First-principles data

| Formula | Space group | System | Method | Remark | Result |
|---|---|---|---|---|---|
| CaAg$_{2}$TeS$_{4}$ | Imma, #74 | - | DFT-r2SCAN | - | imaginary part of the dielectric constant due to interband transitions at 3 eV 13; imaginary part of the dielectric constant due to interband transitions at 5 eV 4.5 |
| PbCd$_{2}$F$_{6}$ | C2/m, #12 | - | DFT-r2SCAN | - | conduction-band density-of-states effective mass 0.76 m_e; effective DOS N$_{c}$ (T = 300 K) 1.7e+19 per cm³; energy offset of the second conduction band from the first 1.82 eV; effective hole mass 1.8 m_e; hole density-of-states effective mass 4.8 m_e; 300 K effective density of valence-band states N$_{V}$ 2.6e+20 per cm³ |
| LaLuO$_{2}$ | R$\bar{3}$m, #166 | - | DFT-r2SCAN | - | bare conduction-electron plasma energy E$_{p}$ 3.27 eV; lowest of the three principal unscreened plasma energies 1.53 eV; position of the lowest plasmon resonance 14.63 eV; −Re(ε)/Im(ε) at a wavelength of 633 nm 0.97; total solar absorptance of an opaque surface 38 %; light transmittance τ$_{v}$ of a 10 nm layer 48 % |
| Mg$_{2}$NiAg (110) | P4/mmm, #123 | d$_{slab}$ = 10.8 Å | DFT-HSE06 | doubtful: it includes the strain energy of another functional's geometry | surface energy γ 1.04 J m-2 |
| K$_{2}$TaWO$_{6}$ | Fm$\bar{3}$m, #225 | - | DFT-HSE06 | - | largest unsigned sphere-projected magnetic moment among tungsten sites 0.23 μB |
| PrAuGe | P6$_{3}$mc, #186 | - | HSEsol | - | electronic DOS in a window of about ±0.2 eV centered on the Fermi energy 0.154 states/eV per atom; spin polarization ratio near the Fermi energy 77.32 %; largest atomic spin magnetic moment 2.006 μB |
| WFe$_{2}$Zn | Fm$\bar{3}$m, #225 | - | DFT-r2SCAN | - | tungsten 5d occupation number per atom 5.3; centroid of the occupied W 5d PDOS (E$_{F}$ = 0) -2.71 eV; iron 3d occupation number per atom 6.8; centroid of the occupied Fe 3d PDOS (E$_{F}$ = 0) -2.50 eV; zinc 3d occupation number per atom 9.9; centroid of the occupied Zn 3d PDOS (E$_{F}$ = 0) -7.37 eV |
| InNb$_{3}$O$_{9}$ (10$\bar{2}$) | P2$_{1}$, #4 | 2 O termination above 2 O and O | DFT-r2SCAN | - | calculated energy gap at the surface 2.59 eV |
| RaZnPH | P3m1, #156 | - | DFT-r2SCAN | - | zinc 3d occupation number per atom 10; centroid of the occupied Zn 3d PDOS (E$_{VBM}$ = 0) -6.48 eV; phosphorus 3p occupation number per atom 4.8; centroid of the occupied P 3p PDOS (E$_{VBM}$ = 0) -1.39 eV; hydrogen 1s occupation number per atom 1.7; centroid of the occupied H 1s PDOS (E$_{VBM}$ = 0) -3.34 eV |
| Ru$_{2}$RhPt | Pmma, #51 | - | DFT-r2SCAN | - | bare conduction-electron plasma energy E$_{p}$ 7.85 eV; lowest of the three principal unscreened plasma energies 6.67 eV; position of the lowest plasmon resonance 9.27 eV; −Re(ε)/Im(ε) at a wavelength of 633 nm 0.92; total solar absorptance of an opaque surface 19 %; light transmittance τ$_{v}$ of a 10 nm layer 9 % |
| Cs2RbAs2Cl9 | P-3m1 | - | r2SCAN+rVV10 | - | valence-band hole effective mass within the ab plane 2.2 m_e; hole effective mass along [001] 0.64 m_e |
| Ba$_{3}$CoN$_{2}$O | P4/mmm, #123 | - | LDA+U | - | electronic DOS in a window of about ±0.2 eV centered on the Fermi energy 0.116 states/eV per atom; spin polarization ratio near the Fermi energy 62.93 %; largest atomic spin magnetic moment 2.265 μB |